DFT results

Crystal & Symmetry & Functional & Result & experimental value \\
\hline
wurtsalt ZrZnN$_2$ & - & HSE06 & calculated direct gap E$_g$^dir 3.96 eV; calculated energy gap including spin-orbit interaction 3.23 eV; mass per unit volume 6.26 g/cm3; decomposition energy (negative if stable) -38 meV/atom & - \\
pyrochlore Hf$_2$La$_2$O$_7$ & Fd$\bar{3}$m & r2SCAN0 & calculated direct gap E$_g$^dir 7.13 eV; calculated energy gap including spin-orbit interaction 7.05 eV; mass per unit volume 8.01 g/cm3; decomposition energy (negative if stable) -77 meV/atom & density 7.84 g/cm³ (pyrochlore); Hf2La2O7 (Fd-3m): band gap 5.6 eV (film, photoconductivity) \\
ReCs$_3$H$_8$ & I$\bar{4}$2m & HSE06 & calculated direct gap E$_g$^dir 2.93 eV; calculated energy gap including spin-orbit interaction 2.93 eV; calculated smallest direct gap including spin–orbit coupling (SOC) 2.93 eV & - \\